{"formula": "BaPd(PO₄)₂", "sg": "C2/m, No. 12", "case": "H at an interstitial site", "xc": "r2SCAN with HSE06 band edges", "remark": "further charges may be stable", "ZPL (h⁺ capture at q = 0) [eV]": 1.51, "structural relaxation energy after a defect of charge 0 captures a hole [eV]": 0.65, "mean phonon energy of the q → q + 1 hole-capture transition with q = 0 [meV]": 87, "Huang–Rhys factor S (lower bound, hole capture, q = 0)": 7.4, "ΔE_b (classical, nonradiative hole capture, q = 0) [eV]": 0.29, "emission maximum assuming radiative hole capture by a center of charge 0 [eV]": 0.87}